Task: estimate the r2SCAN+rVV10 result for cubic Mg₂Pd [Fd-3m, #227].
Answer: ħω_p,a 4.32 eV, Drude plasma frequency for E ∥ b 4.32 eV, ωp,c 4.32 eV and free-carrier plasma frequency along the direction where it is highest 4.32 eV

Q: What does r²SCAN give for monoclinic Bi₃O₅ [C2/m, #12]?
A: The ħω_p,a is 1.33 eV, the Drude plasma frequency for E ∥ b is 1.09 eV and the ωp,c is 3.81 eV.

Q: What does r2SCAN+rVV10 give for BiGe2O6 [P-31m]?
A: The ħω_p,a is 2.65 eV, the Drude plasma frequency for E ∥ b is 2.65 eV, the ωp,c is 3.43 eV and the free-carrier plasma frequency along the direction where it is highest is 3.43 eV.

Task: estimate the r2SCAN+rVV10 result for cubic LiSb₂Se₄ [Fd-3m, #227].
Answer: ħω_p,a 2.41 eV, Drude plasma frequency for E ∥ b 2.41 eV, ωp,c 2.41 eV and free-carrier plasma frequency along the direction where it is highest 2.41 eV